Ge2HfTaV2 (P4mm) by SCAN+rVV10 → conventional cell volume 92.28 Å³, number of atoms in the cell 6
silver copper sulfide (AgCuS) (Cmcm) by DFT (PBEsol) → volume of the conventional unit cell (Z = 4) 211.3 Å³
CeCoSi2 (Cmcm) by DFT (PBEsol) → unit-cell volume (16 atoms) 260.8 Å³
K2LiSb (F-43m) by DFT (PBEsol) → volume of the unit cell (16 atoms) 473.4 Å³
PdSc2Si3 (Fmmm) by r2SCAN meta-GGA → volume of the conventional unit cell 827.0 Å³, number of formula units Z 8
LiMnTe2 (P3m1) by r2SCAN meta-GGA → unit-cell volume 121.9 Å³, number of atoms in the cell 4
GaNaSi7 (C2/m) by r2SCAN meta-GGA → unit cell volume (36 atoms) 715.3 Å³
Co2FeNi (I4/mmm) by PET-OMat-S (machine-learned potential) → conventional cell volume (8 atoms) 88.40 Å³
CdSeTeZn (P3m1) by DFT (PBE) → conventional cell volume 118.7 Å³, number of formula units Z 1
Ba5Eu (Cmmm) by r2SCAN meta-GGA → unit cell volume 756.2 Å³, number of atoms in the cell 12, volume per atom 63.02 Å³
AuBNi (Pmn2_1) by DFT (PBEsol) → conventional cell volume 69.96 Å³, number of formula units Z 2
AsGe2Mg2P3 (C2) by HSE06 hybrid DFT → cell volume V 362.6 Å³, number of formula units Z 2
Al4CuMnNi2 (P4/mmm) by r2SCAN meta-GGA → volume of the unit cell (8 atoms) 99.93 Å³
Hf3ZrO8 (Amm2) by DFT (PBE) → unit cell volume 272.5 Å³, number of formula units Z 2
AuCuGa2Se4 (I-42m) by HSE06 hybrid DFT → unit-cell volume (Z = 2) 372.8 Å³
C2Sc3Sn2Ti (P3m1) by r2SCAN meta-GGA → cell volume V (8 atoms) 138.2 Å³, volume per atom 17.27 Å³
InFeO3 (R-3) by DFT (PBE) → volume of the conventional unit cell (hexagonal axes) 352.3 Å³, number of atoms in the cell 30
TaRuC2 (P-6) by revPBE → volume of the conventional unit cell (Z = 3) 138.1 Å³
PbSSeSn (P2/m) by r2SCAN+rVV10+SOC → cell volume V 210.7 Å³, number of atoms in the cell 8
Mg4SeTe3 (P3m1) by PET-OMat-S (machine-learned potential) → conventional cell volume 260.2 Å³, number of formula units Z 1, volume per atom 32.52 Å³
CoPPd (P4/nmm) by r2SCAN meta-GGA → unit cell volume 74.46 Å³, number of formula units Z 2
CuIr (Pmmn) by PET-OMat-S (machine-learned potential) → conventional cell volume 53.84 Å³, number of atoms in the cell 4, volume per atom 13.46 Å³
O6Pt2Ti (Pnma) by r2SCAN+U → volume of the unit cell (36 atoms) 417.6 Å³
LiAgSe (P63/mmc) by r2SCAN+D4 → conventional cell volume (6 atoms) 114.4 Å³
ReS3SeV (P3m1) by PBE+D3(BJ) → unit cell volume 99.84 Å³, number of formula units Z 1
CCo4Mn2Sn2 (I4/mmm) by r2SCAN meta-GGA → unit cell volume (Z = 2) 226.1 Å³
As2Ga2In3P3 (R3m) by DFT (PBEsol) → cell volume V (hexagonal axes) 729.1 Å³, number of formula units Z 3
Co2Ge4Ho3 (C2/m) by r2SCAN meta-GGA → conventional cell volume 331.2 Å³, number of formula units Z 2, volume per atom 18.40 Å³
B2InLa2N2Ni (P-4m2) by HISS+SOC → unit cell volume 115.2 Å³, number of atoms in the cell 8
C2K12SeTe (P2/m) by DFT (PBEsol) (remark: doubtful) → unit-cell volume 705.7 Å³, number of formula units Z 1
Ag3Au2 (R-3m) by HSE12s → cell volume (hexagonal axes) 265.5 Å³, number of atoms in the cell 15, volume per atom 17.70 Å³
Ba2SbAsO6 (Fm-3m) by HSE06 hybrid DFT → cell volume V 557.0 Å³, number of formula units Z 4